DFT results

crystal & space group & case & method & remark & result \\
\hline
rhombohedral InAl$_3$AsP$_3$ & R3m & - & r2SCAN & - & lowest zone-center optical phonon frequency (negative if imaginary) 58.58 cm^-1; average lattice thermal conductivity at 300 K 33.64 W m-1 K-1; κ$_{ph}$(300 K) perpendicular to the c axis 41.99 W m-1 K-1; average lattice thermal conductivity of the isotopically pure crystal at 300 K 33.70 W m-1 K-1 \\
orthorhombic CoPdAgIn & Pmmm & [001], [010] shear strain component = +1.5% & r2SCAN & - & lowest zone-center optical phonon frequency (negative if imaginary) 93.02 cm^-1 \\
AgCl & P63/mmc & - & PBEsol & - & lowest zone-center optical phonon frequency (negative if imaginary) -65.18 cm^-1 \\
trigonal HgZn$_3$S$_2$Te$_2$ & P3m1 & - & PBEsol & - & lowest zone-center optical phonon frequency (negative if imaginary) 15.38 cm^-1 \\
tetragonal BaRuSb & P4/nmm & - & AM05 & - & lowest zone-center optical phonon frequency (negative if imaginary) 77.84 cm^-1 \\
Hf2MoPt & P4/mmm & - & PET-OMAD-S (machine-learned potential) & - & lowest zone-center optical phonon frequency (negative if imaginary) 85.63 cm^-1 \\
GaAl4N5 & Imm2 & - & r2SCAN & - & lowest zone-center optical phonon frequency (negative if imaginary) 162.3 cm^-1; average lattice thermal conductivity at 300 K 109.9 W m-1 K-1; average lattice thermal conductivity of the isotopically pure crystal at 300 K 113.5 W m-1 K-1 \\
tetragonal Pt$_2$NiAl & P4/mmm & - & optPBE-vdW & - & lowest zone-center optical phonon frequency (negative if imaginary) 70.46 cm^-1 \\
Mg3HgTe4 & P-43m & +1.5% uniaxial strain along [001] & PBEsol & - & lowest zone-center optical phonon frequency (negative if imaginary) 30.54 cm^-1 \\
monoclinic FeC$_2$N$_2$S$_2$ & C2/m & - & rVV10 & not the ground state & lowest zone-center optical phonon frequency (negative if imaginary) 116.0 cm^-1 \\
HgAt2 & P42/nmc & - & rVV10 & - & lowest zone-center optical phonon frequency (negative if imaginary) 10.92 cm^-1 \\
hexagonal YHfPt$_4$Zn$_2$ & P$\bar{6}$m2 & - & PET-OMat-S (machine-learned potential) & - & lowest zone-center optical phonon frequency (negative if imaginary) 54.63 cm^-1 \\